DFT results

Calculations on Cl2 Cs1 La1 Te1 (space group #63) with r2SCAN+rVV10 yield a unit cell volume (Z = 4) of 775.0 Å³.
Calculations on S6 Se4 Sn3 Ti2 (space group #12) with vdW-DF-cx yield a conventional cell volume (30 atoms) of 698.9 Å³.
With r²SCAN, we obtain for Nb2CN (space group Imm2) a unit cell volume (Z = 2) of 89.42 Å³.
Calculations on Br6 Pb1 Rb2 Sr1 (space group #14) with SevenNet-0 (machine-learned potential) yield a volume of the unit cell (Z = 2) of 799.7 Å³ and a volume per atom of 39.99 Å³.
With PBEsol, we obtain for Lu1 O3 Sc1 (space group #167) a unit-cell volume (hexagonal axes, 30 atoms) of 387.5 Å³.
With PBE, we obtain for CoTi (space group Pm-3m) a unit-cell volume (Z = 1) of 26.62 Å³.
Calculations on LaIrAl3 (space group I4mm) with PBEsol yield a unit cell volume of 197.7 Å³ and a number of formula units Z of 2.
With MACE-MPA-0 (machine-learned potential), we obtain for Ba1 Bi1 Na1 O6 Sn1 (space group #216) a cell volume V (Z = 4) of 592.3 Å³ and a volume per atom of 14.81 Å³.
Calculations on Al1 As1 In2 P2 (space group #156) with PET-OMAD-S+D3(BJ) (machine-learned potential) yield a volume of the unit cell (Z = 1) of 143.0 Å³.
With PBE, we obtain for Ba1 Ga1 Ge1 H1 (space group #156) a unit cell volume (Z = 1) of 86.67 Å³ and a volume per atom of 21.67 Å³.
With r2SCAN+D3(BJ), we obtain for Ga4SSe3 (space group Cm) a volume of the unit cell of 761.3 Å³ and a number of formula units Z of 4.
Calculations on B7 P1 Ru8 (space group #38) with r²SCAN yield a unit cell volume of 336.6 Å³ and a number of formula units Z of 2.
Calculations on Ba3ZrTi2O9 (space group P4mm) with r²SCAN yield a cell volume V of 203.1 Å³ and a number of atoms in the cell of 15.
With PET-OMAD-S (machine-learned potential), we obtain for BaZn2P2 (space group I4/mmm) a cell volume V of 205.1 Å³, a number of atoms in the cell of 10 and a volume per atom of 20.51 Å³.
With r²SCAN, we obtain for Al1 Ba4 O8 V1 (space group #7) a cell volume V of 473.8 Å³ and a number of atoms in the cell of 28.
Calculations on Cd3 Hg1 S3 Se1 (space group #156) with PBEsol yield a unit-cell volume of 205.6 Å³ and a number of formula units Z of 1.
Calculations on LaZr6S8 (space group R-3) with PBE yield a unit-cell volume (hexagonal axes) of 1019 Å³ and a number of formula units Z of 3.
Calculations on Ag5 As2 Cu1 S8 (space group #5) with r²SCAN yield a unit cell volume (Z = 2) of 696.0 Å³.
Calculations on Ne1 O6 Sr1 Ta2 (space group #123) with HSE06 yield a cell volume (Z = 1) of 123.5 Å³.
With r²SCAN, we obtain for LuFe2Ge2 (space group I4/mmm) a unit cell volume (Z = 2) of 161.4 Å³.
Calculations on SnPtO4 (space group Cmmm) with MACE-MPA-0 (machine-learned potential) yield a unit cell volume of 144.5 Å³ and a number of formula units Z of 2.
Calculations on Bi4 Se3 (space group #166) with r2SCAN+D4 yield a conventional cell volume (hexagonal axes, Z = 6) of 1307 Å³.
Calculations on 1T-HfSe$_2$ (space group #164) with PBE+D3(BJ) yield a volume of the conventional unit cell of 72.59 Å³, a number of atoms in the cell of 3 and a volume per atom of 24.20 Å³.
Calculations on Sr2Mn3As2O2 (space group I-4m2) with PBEsol yield a unit cell volume (Z = 2) of 292.5 Å³.
Calculations on Ba1 Cd2 Pd1 (space group #63) with r²SCAN yield a conventional cell volume of 421.0 Å³ and a number of atoms in the cell of 16.
Calculations on Ag2 Ba1 Te4 Zr1 (space group #35) with PBE yield a volume of the conventional unit cell of 568.5 Å³ and a number of formula units Z of 2.
Calculations on Au4 Ba1 P2 (space group #166) with PBE yield a unit-cell volume (hexagonal axes) of 451.3 Å³ and a number of formula units Z of 3.
With SevenNet-0 (machine-learned potential), we obtain for Al2 Co1 Fe1 (space group #123) a unit-cell volume (Z = 1) of 46.83 Å³ and a volume per atom of 11.71 Å³.
Calculations on Cu2 La1 Zn2 (space group #69) with PBEsol yield a conventional cell volume (Z = 4) of 351.6 Å³.
Calculations on PbAg2S2 (space group P-3m1) with PET-MAD-S 1.6 (machine-learned potential) yield a unit cell volume of 112.3 Å³ and a number of atoms in the cell of 5.
With HSE06, we obtain for La1 Na1 O4 Ti1 (space group #129) a unit cell volume (14 atoms) of 184.2 Å³.
Calculations on Mg1 Sb1 Te1 (space group #6) with r2SCAN+rVV10 yield a conventional cell volume of 2334 Å³ and a number of atoms in the cell of 72.